Computed values

When cubic Ba3InO (space group Pm-3m) is calculated with GGA-PBEsol, the cell volume V (Z = 1) is 159.0 Å³.
When Na3As-type lithium phosphide is calculated with GGA-PBEsol, the cell volume (Z = 2) is 115.7 Å³.
When GaBN2 (space group P-6m2) is calculated with r²SCAN+rVV10, the conventional cell volume is 46.00 Å³ and the number of atoms in the cell is 4.
We ran GGA-PBEsol on trigonal BaH2CdO2Cl2 (space group P3m1) and found that its cell volume V (Z = 1) is 139.7 Å³.
We ran GGA-PBEsol on rhombohedral CsBiS2 (space group R3m) and found that its cell volume V (hexagonal axes) is 355.7 Å³ and its number of atoms in the cell is 12.
When Sr2HfZrO6 (space group I4/m) is calculated with MACE-MPA-0 (machine-learned potential), the unit cell volume is 283.6 Å³, the number of atoms in the cell is 20 and the volume per atom is 14.18 Å³.
When monoclinic tungsten(VI) oxide (space group P2_1/c) is calculated with HSE, the unit cell volume (Z = 8) is 441.3 Å³.
When triclinic Ca8Ge7MoO24 (space group P-1) is calculated with r²SCANh, the unit-cell volume is 419.2 Å³, the number of formula units Z is 1 and the volume per atom is 10.48 Å³.
We ran PET-OMat-S (machine-learned potential) on monoclinic Al4N3P (space group Cm) and found that its cell volume (16 atoms) is 205.5 Å³.
We ran r²SCAN on monoclinic Ca8Rh2In (space group C2) and found that its conventional cell volume is 702.9 Å³ and its number of formula units Z is 2.
When rhombohedral ScSiTe3 (space group R-3) is calculated with r²SCAN+rVV10, the volume of the conventional unit cell (hexagonal axes) is 916.2 Å³, the number of formula units Z is 6 and the volume per atom is 30.54 Å³.
We ran r²SCAN on tetragonal Mn6AlSi (space group P4/mmm) and found that its unit-cell volume (8 atoms) is 101.4 Å³ and its volume per atom is 12.67 Å³.
When Cd2(OH)3Cl (space group Pnma) is calculated with r²SCAN, the volume of the unit cell is 504.0 Å³ and the number of formula units Z is 4.
We ran r²SCAN on rhombohedral Mg2O (space group R-3m) and found that its cell volume (hexagonal axes) is 239.9 Å³ and its number of formula units Z is 6.
When LaFe4P12 (space group Im-3) is calculated with r²SCAN, the cell volume (34 atoms) is 475.3 Å³ and the volume per atom is 13.98 Å³.
When rhombohedral Co2Pt5Ru3Si5 (space group R3m) is calculated with r²SCAN, the unit cell volume (hexagonal axes, Z = 3) is 691.3 Å³.